Simulation summary

* cadmium sulfide (110) (F-43m) covered by niobium diarsenide (001) (C2/m): r2SCAN+rVV10 (remark: this method failed a lab check: work of separation) work of separation 1.56 J/m²
* I-4 ZnGa2S4(100) on P21/m ZrS3(001): r2SCAN+rVV10 work of separation 0.15 J/m², shortest distance across 3.42 Å, interface dipole -0.01 eV
* Pm-3n Nb3Sn(100) on Fm-3m Cu(110), fit 4: r2SCAN+rVV10 work of separation 3.54 J/m², shortest distance across 2.53 Å, contact potential -0.886 eV
* lead titanate (110) (Pm-3m) covered by yttrium scandate (100) (Pnma): r2SCAN+rVV10 work of separation 2.68 J/m², shortest distance across 2.00 Å, interface dipole 0.29 eV